DFT results

Crystal; Space group; Case; Method; Calculated energy gap at the surface [eV]
tetragonal CoNiCaF₆; P4₂nm; (100) surface plane, terminated by 2 F over F; r2SCAN+U; 3.83
La2ZnTiO6; P21/c; (10-1) surface, ending in O over O and O; DFT (r2SCAN); 3.36
trigonal Ca₂BaSe₃; P3̄m1; (101̄1) surface plane, terminated by a half-occupied layer of Ba over Se; r2SCAN+rVV10; 2.18
tetragonal ThGeO₄ (thorium germanate); I4₁/a; (101) surface plane, terminated by O over Ge; DFT (r2SCAN); 4.34
CuAu-I ordered InGaAs2; P-4m2; (001) surface, ending in half a plane of Ga over As; r2SCAN+rVV10; 0.35
Ag2Mo2O7; P-1; (001) surface, ending in Ag over O; DFT (r2SCAN); 2.03
BaAu2S2; I41/amd; (101) surface, ending in half a plane of Au over BaS; r2SCAN+rVV10; 1.61
monoclinic V₂CrRbO₇; P2/c; (210) surface plane, terminated by 2 O over O; r2SCAN+U; 1.46